DFT results

HISS run on cubic HoOH (space group F-43m) (remark: other calculations of this phase find no net moment) finished: magnetic moment per formula unit = 4.00 μB
r2SCAN run on orthorhombic CaKBr3 (space group Cmcm) finished: magnetic moment = 0.00 μB/formula unit